First-principles data

| crystal | symmetry | method | result |
|---|---|---|---|
| NaH₂I | P2₁/m | PBEsol+D3(BJ) | unit cell volume 169.3 Å³; number of atoms in the cell 8 |
| BaPbSn2O6 | Amm2 | PET-OMat-S (machine-learned potential) | unit cell volume (20 atoms) 291.0 Å³; volume per atom 14.55 Å³ |
| Ta2NbSi9C12 | P31m | GFN1-xTB (tight binding) | unit cell volume (24 atoms) 286.3 Å³ |
| As2Te | P-3m1 | r2SCAN+rVV10 | unit cell volume (9 atoms) 224.4 Å³ |
| MnFePd6 | P4/mmm | DFT (PBEsol) | unit cell volume 113.0 Å³; number of formula units Z 1 |
| AlNaRb₂F₆ | P3̄m1 | mBEEF | unit cell volume 172.7 Å³; number of atoms in the cell 10 |
| MnVB₃ | Cmcm | r2SCAN meta-GGA | unit cell volume 160.2 Å³; number of formula units Z 4 |
| WCuS₄ | P2/c | DFT (PBEsol) | unit cell volume 200.7 Å³; number of formula units Z 2; volume per atom 16.72 Å³ |
| AlFeCu₂O₅ | Cmcm | r2SCAN+U | unit cell volume 375.8 Å³; number of atoms in the cell 36 |
| GaIn₂P₂As | P3m1 | r2SCAN meta-GGA | unit cell volume (6 atoms) 148.5 Å³ |
| rock-salt ZrS | Fm3̄m | r2SCAN+rVV10 | unit cell volume (Z = 4) 141.4 Å³; volume per atom 17.67 Å³ |
| C₅H₅FBrN | P2₁/m | HSE06+D3 | unit cell volume 325.5 Å³; number of atoms in the cell 26 |
| Ba3Sb2P | P-62m | TM | unit cell volume (Z = 2) 464.8 Å³; volume per atom 38.73 Å³ |
| Ta₄Zn₃CaN₄O₈ | P4̄2m | MACE-MPA-0+D3(BJ) (machine-learned potential) | unit cell volume (20 atoms) 234.2 Å³ |
| Al₂GaYN₄ | Pmm2 | DFT (PBEsol) | unit cell volume 82.54 Å³; number of formula units Z 1; volume per atom 10.32 Å³ |
| Li₅Ho₃C₇N₁₄ | C2/m | r2SCAN+rVV10 | unit cell volume 1460 Å³; number of atoms in the cell 116 |
| ordered YBr₀.₅Cl₂.₅ | Pm | r2SCAN+rVV10 | unit cell volume (16 atoms) 389.9 Å³ |
| BiLa₂O₂ | I4/mmm | r2SCAN meta-GGA | unit cell volume 236.7 Å³; number of atoms in the cell 10 |
| ZnCoOS | P3m1 | DFT (PBEsol) | unit cell volume 58.14 Å³; number of formula units Z 1 |
| GaAgV₄C₂ | P6̄m2 | MACE-MPA-0 (machine-learned potential) | unit cell volume 99.88 Å³; number of atoms in the cell 8 |
| Co2MnO4 | Imma | r2SCAN+U | unit cell volume (Z = 4) 282.8 Å³ |
| AlZnMgAgTe₄ | I4̄ | r2SCAN meta-GGA | unit cell volume (16 atoms) 494.6 Å³; volume per atom 30.91 Å³ |
| GdRaB₁₂ | P4/mmm | r2SCAN meta-GGA | unit cell volume 148.7 Å³; number of formula units Z 1; volume per atom 10.62 Å³ |
| Mo₂HfC₃ | P3̄m1 | LAK | unit cell volume 67.12 Å³; number of formula units Z 1; volume per atom 11.19 Å³ |